DFT results

BaCd2 in Imma by PBEsol with the coupling to phonons => electronic heat capacity coefficient γel 4.80 mJ/(mol K²)
CdMgSSe in P3m1 by PBEsol => heat of formation -0.9 eV/atom
bromellite (beryllium oxide), (11-20) facet, 5.4-Å-thick slab by PW91 => calculated lowest direct band-gap energy E_dir 5.833 eV [measured: bulk BeO (P63mc): band gap 10.59 eV (ground-state structure, not zinc-blende)]
Nb2ZrMoO8 in Pmm2, +1.5% uniaxial strain along [010] by r²SCAN+rVV10 => maximum local spin moment 0.000 μB
gamma-indium monoselenide, two-dimensional crystal, 3 ML by vdW-DF-cx => cleavage energy 0.3 J/m^2
L12 PtCu3, at a pressure of 1.5 GPa by PBEsol => average volume per atom 12 Å³ per atom
RhBi3 in Pnma by r²SCAN+D4 => crystal density 11.19 g/cm³, decomposition energy (negative if stable) 49 meV/atom, DOS(EF) 0.53 per eV per atom [measured: density 11.34 g/cm³ (powder, 293 K, annealed at 250 C, immersion in CCl4)]
Li2MnSe2 in Pmn21 by r²SCAN+rVV10 => net spin moment 0.0 Bohr magnetons per atom